First-principles data

r²SCAN+rVV10 gives tetragonal AlCH (P4/nmm, tetragonal) a cell volume V (6 atoms) of 64.98 Å³ and a volume per atom of 10.83 Å³.

PBEsol gives Mo2IrCu (Pmm2) a cell volume V (Z = 1) of 55.98 Å³.

PBE+U predicts that monoclinic Al1 Ba2 F9 Mn1 (P2_1, monoclinic) has a cell volume V of 396.8 Å³, a number of formula units Z of 2 and a volume per atom of 15.26 Å³.

SevenNet-0 (machine-learned potential) gives CdIn4Sn4 (Cm) a cell volume V of 496.0 Å³, a number of atoms in the cell of 18 and a volume per atom of 27.56 Å³.

r2SCAN predicts that tetragonal La2 Mg1 O6 Ti1 (P4/mmm, tetragonal) has a cell volume V of 119.8 Å³, a number of atoms in the cell of 10 and a volume per atom of 11.98 Å³.

r²SCAN+D3(BJ) gives trigonal Pd1 S8 Sr1 V2 (P-3, trigonal) a cell volume V (Z = 1) of 254.6 Å³.

PBE predicts that hexagonal CdS has a cell volume V (Z = 2) of 104.7 Å³ and a volume per atom of 26.17 Å³.

r²SCAN+rVV10 predicts that rhombohedral Al1 O3 Sb1 (R-3, rhombohedral) has a cell volume V (hexagonal axes, Z = 6) of 416.7 Å³.